Simulation summary

Within DFT (r2SCAN), Mn3Ga2Si [Cmmm, no. 65] (remark: another spin order may be lower) is found to have a magnetic moment of 7.86 μB per formula unit.

Within DFT (r2SCAN), MgGe2O4 [P2/m, no. 10] is found to have a magnetic moment of 0.00 μB per formula unit.

Ac4TeSeS4 [P2/m] was studied in r2SCAN+rVV10, where its magnetic moment equals 0.00 μB per formula unit.

W3VS8 [P-6m2] was studied in BEEF-vdW (remark: another spin order may be lower), where its magnetic moment equals 0.85 μB per formula unit.

Within DFT (r2SCAN), Fe3Co4Si [I-4m2, no. 119] is found to have a magnetic moment of 15.05 μB per formula unit.

Ba7Cu24CoO32 [Fmm2] was studied in r2SCAN+U, where its magnetic moment equals 0.00 μB per formula unit.

Within r2SCAN+rVV10, Cs2TiCl4F2 [C2/m, no. 12] is found to have a magnetic moment of 0.00 μB per formula unit.

Within r2SCAN+rVV10, iridium(IV) selenide [Pa-3, no. 205] is found to have a magnetic moment of 0.00 μB per formula unit.

Within r2SCAN+D4, As2Te2Se [R-3m] is found to have a magnetic moment of 0.00 μB per formula unit.

Within r2SCAN+U, FeV3O9 [Pnma, no. 62] is found to have a magnetic moment of 0.00 μB per formula unit.

MnNiSe2 [P-3m1, no. 164] was studied in DFT-LDA (remark: doubtful), where its magnetic moment equals 3.08 μB per formula unit.

Within r2SCAN+rVV10, Pb3TiO6 [C2/m] is found to have a magnetic moment of 0.00 μB per formula unit.

Within r2SCAN+U, CuMg3Ni2O6 [C2/m, no. 12] is found to have a magnetic moment of 0.00 μB per formula unit.

Within HSE06+D3, CaSn2N2 [R-3m] is found to have a magnetic moment of 0.00 μB per formula unit.

Within vdW-DF-C09, Rh7Ni2 [P-31m, no. 162] (remark: other calculations of this phase find no net moment) is found to have a magnetic moment of 1.19 μB per formula unit.

Within DFT (PBEsol), Pd2NiAu [R-3m] is found to have a magnetic moment of 1.27 μB per formula unit.